Simulation summary

Formula & Space group & Method & Result \\
\hline
Pd4SnSb3 & Imm2 & DFT-r2SCAN & logarithmic moment ω$_{log}$ of the Eliashberg spectral function at the r2SCAN level 9.0 meV; clean-limit London penetration depth (r2SCAN) 41 nm; r2SCAN superconducting coherence length in the clean limit 1733 nm; electron–phonon coupling constant times mean square phonon energy in r2SCAN 62 meV² \\
Lu$_2$NS & P6$_3$/mmc & DFT-r2SCAN & logarithmic moment ω$_{log}$ of the Eliashberg spectral function at the r2SCAN level 22.6 meV; clean-limit London penetration depth (r2SCAN) 59 nm; r2SCAN superconducting coherence length in the clean limit 196 nm; relative width of the superconducting gap distribution on the Fermi surface (r2SCAN functional) 52 %; electron–phonon coupling constant times mean square phonon energy in r2SCAN 530 meV² \\